Formula, Symmetry, Functional, Result
ZnHf3N2, P63/mmc, r2SCAN, mean Bader basin volume (Zn) 21.6 Å³; mean Bader basin volume (Hf) 13.1 Å³; mean Bader basin volume (N) 12.0 Å³
In3Y10Te3, P-62m, r2SCAN, mean Bader basin volume (Y) 20.9 Å³; mean Bader basin volume (In) 41.7 Å³; mean Bader basin volume (Te) 39.5 Å³
Au5Ba6As, Immm, r2SCAN, mean Bader basin volume (Ba) 27.4 Å³; mean Bader basin volume (Au) 36.1 Å³; mean Bader basin volume (As) 37.7 Å³
In3Ni12Mo, P4/mmm, r2SCAN, mean Bader basin volume (Mo) 12.8 Å³; mean Bader basin volume (Ni) 11.8 Å³; mean Bader basin volume (In) 14.1 Å³
Ca2IrZn3, P63/mmc, r2SCAN, mean Bader basin volume (Ca) 13.7 Å³; mean Bader basin volume (Ir) 27.9 Å³; mean Bader basin volume (Zn) 18.7 Å³
PtIr2Rh6, C2/m, r2SCAN, mean Bader basin volume (Rh) 13.4 Å³; mean Bader basin volume (Ir) 14.9 Å³; mean Bader basin volume (Pt) 15.8 Å³
MgSe2, R-3m, r2SCAN, mean Bader basin volume (Mg) 6.3 Å³; mean Bader basin volume (Se) 34.1 Å³
Cs3P2, C2/c, r²SCAN+rVV10, mean Bader basin volume (Cs) 37.8 Å³; mean Bader basin volume (P) 36.6 Å³
PuKRb2F6, P2_1/c, r²SCAN+U, mean Bader basin volume (Rb) 27.3 Å³; mean Bader basin volume (K) 19.5 Å³; mean Bader basin volume (Pu) 19.1 Å³; mean Bader basin volume (F) 18.8 Å³
LaRb3Te2O9, P6_3/mmc, r2SCAN, mean Bader basin volume (Rb) 24.0 Å³; mean Bader basin volume (La) 18.5 Å³; mean Bader basin volume (Te) 8.9 Å³; mean Bader basin volume (O) 15.5 Å³
RbNpTeSe, R3m, r²SCAN+rVV10, mean Bader basin volume (Rb) 29.5 Å³; mean Bader basin volume (Np) 23.5 Å³; mean Bader basin volume (Te) 48.0 Å³; mean Bader basin volume (Se) 39.7 Å³
Ag3CuBa4, Pmm2, r2SCAN, mean Bader basin volume (Ba) 34.2 Å³; mean Bader basin volume (Cu) 33.3 Å³; mean Bader basin volume (Ag) 38.0 Å³
Pd8La2Sb, Amm2, r2SCAN, mean Bader basin volume (La) 21.8 Å³; mean Bader basin volume (Pd) 19.0 Å³; mean Bader basin volume (Sb) 22.2 Å³
dicalcium ruthenate (Ca2RuO4), Pbca, r2SCAN, mean Bader basin volume (Ca) 11.9 Å³; mean Bader basin volume (Ru) 10.7 Å³; mean Bader basin volume (O) 13.7 Å³
Y2Te, Pnma, r²SCAN+rVV10, mean Bader basin volume (Y) 23.6 Å³; mean Bader basin volume (Te) 39.2 Å³
Al2Cu4ZrSc, P4/mmm, r2SCAN, mean Bader basin volume (Sc) 10.4 Å³; mean Bader basin volume (Zr) 13.7 Å³; mean Bader basin volume (Cu) 17.6 Å³; mean Bader basin volume (Al) 11.6 Å³